Computed values

Calculations on In2Al2As3P in Pmm2 with PET-OMat-S (machine-learned potential) yield a unit-cell volume (8 atoms) of 204.6 Å³.
With r²SCAN, we obtain for Ge3As2P in C2/m a unit cell volume (24 atoms) of 583.2 Å³.